[r2SCAN] SrPt2Al3 (space group C2/m): Pt–Al nearest-neighbor distance = 2.41 Å, Sr–Pt nearest-neighbor distance = 3.21 Å
[r2SCAN+D3(BJ)] monoclinic HfZrSTeSe2 (space group Pm), -1.5% (100) biaxial strain: unit-cell parameter a = 6.404 Å, b-axis lattice constant = 3.729 Å, c-axis length = 6.463 Å, theoretical density = 6.320 g/cc, average nearest-neighbor distance = 2.625 Å, shortest bond length from Te to its first coordination sphere = 2.877 Å
[r2SCAN+U] CoAl2O4 (space group P3m1): average Bader volume per Co atom = 10.3 Å^3, average Bader volume per Al atom = 3.2 Å^3, average Bader volume per O atom = 12.5 Å^3
[r2SCAN] tetragonal strontium nickel copper germanide (Sr2Ni3CuGe4) (space group P-4m2): bulk elastic modulus = 92 GPa
[r2SCAN] SmAu2Si2 (space group I4/mmm): average Bader volume per Sm atom = 18.5 Å^3, average Bader volume per Au atom = 21.7 Å^3, average Bader volume per Si atom = 15.8 Å^3
[PET-OMat] tetragonal intermetallic TiMn2Al5 (space group I4/mmm), temperature: 1600: difference between the highest and lowest coefficients of linear thermal expansion along the lattice axes over 300–1600 K, from molecular dynamics with a universal machine-learning interatomic potential = 3.0 ×10⁻⁶ K⁻¹
[r2SCAN+rVV10 with dielectric-dependent hybrid r2SCAN band edges] F-43m CuBr(110)/Fd-3m Si(110), fit 3 (remark: this method missed its lab check): ΔEv (film relative to the substrate) = -0.99 eV, ΔEc (film relative to the substrate) = 0.57 eV
[r2SCAN] hexagonal strontium zinc fluoride (Sr4Zn3F14) (space group P-62m): refractive index n⊥ for polarisation normal to c = 1.528, refractive index for light polarized along the c axis = 1.523
[r2SCAN+U] corundum-type Cr2O3, at a temperature of 300 K: ω at 50% κph accumulation (100 nm grains) = 172 cm^-1, ω at 90% κph accumulation (100 nm grains) = 325 cm^-1
[r2SCAN] Sr2Au3Ge (space group Pmm2): density of electronic states at εF = 0.34 per eV per atom
[r2SCAN+SOC] tetragonal intermetallic BaPtIn5 (space group P4/mmm), neutral indium-site vacancy (3-fold site), 28-atom host supercell: electronic DOS in a window of about ±0.4 eV centered on the Fermi energy = 0.402 states/eV per atom
[r2SCAN] monoclinic strontium iron nitride (Sr2FeN2) (space group C2/m): Fe–N nearest-neighbor distance = 1.87 Å, Sr–N nearest-neighbor distance = 2.49 Å
[r2SCAN] orthorhombic niobium nickel boride (NbNiB) (space group Cmcm): plasma frequency = 3.4 eV, rms electron speed at EF = 0.35 ×10⁶ m/s, logarithmic moment ωln of the Eliashberg function = 21 meV, λ-weighted rms phonon frequency √⟨ω²⟩ = 29 meV, λ⟨ω²⟩ = 250 meV², energy below which phonons contribute 50% of the EPC constant λ = 21 meV
[BLYP] monoclinic Hf2TiPd2Ni2Sb4 (space group Pm), at 8 GPa: electronic DOS in a window of about ±0.4 eV centered on the Fermi energy = 0.391 states/eV per atom
[r2SCAN] rhombohedral intermetallic Sr3Pd8Zn (space group R3m): worst-axis resistivity scaling figure of merit ρ0 × λ = 19.5 ×10⁻¹⁶ Ω m²
[PET-OMat-S (machine-learned potential)] orthorhombic scandium zirconium nitride (Sc2ZrN2) (space group Immm): ΔEf = -1.55 eV per atom
[r2SCAN] tetragonal lanthanum iridium gold silicide (La2Ir3AuSi4) (space group P-4m2): Ir–Si nearest-neighbor distance = 2.40 Å, Au–Si nearest-neighbor distance = 2.53 Å, La–Si nearest-neighbor distance = 3.21 Å
[r2SCAN] rhombohedral sodium platinum oxide (Na4Pt3O8) (space group R-3m): basal-plane hole effective mass = 7.8 m_0, mh* along c = 3.4 m_0
[r2SCAN+U] monoclinic SrLaMoTcO6 (space group P21): bulk elastic modulus = 177 GPa
[HSE06] triclinic C14H8N2O6U (space group P-1): ion-clamped dielectric constant = 3.54, refractive index = 1.88, birefringence Δn = 0.737, reflectance R (hν < Eg) = 0.093, electronic polarizability = 36.5 Å³ per formula unit
[r2SCAN+rVV10] monoclinic SbP2 (space group C2/m): real dielectric function ε1(633 nm) = 11, imaginary part of the relative permittivity at 633 nm = 9.9
[r2SCAN+rVV10 with HSE06 band edges] Cmcm YGe3(001) on R-3m RbTmO2(0001) (remark: this method failed a lab check: a barrier's change between two metals on one substrate; 4f levels left out): electron barrier height = 4.34 eV, hole barrier height = 0.774 eV
[HSE06 with spin–orbit coupling] tetragonal zinc aluminum selenide (ZnAl2Se4) (space group I-4), electrons as charge carriers: maximum PF/τ at 300 K = 7.0 ×10¹⁰ W/(m K² s), maximum PF/τ at 600 K = 25 ×10¹⁰ W/(m K² s), maximum PF/τ at 900 K = 50 ×10¹⁰ W/(m K² s)
[r2SCAN] rhombohedral LaZnAsO (space group R-3m): energy above the convex hull = 27 meV atom⁻¹, cohesive energy (E_coh) = 4.84 eV per atom, theoretical density = 6.29 g/cc